First-principles data

ZrIrSn (P-62m) was studied in r²SCAN, where its DOS within ~0.2 eV of EF equals 0.179 states/eV per atom. Within vdW-DF-cx, TaIr3 (I4/mmm) is found to have a DOS within ~0.2 eV of EF of 0.548 states/eV per atom.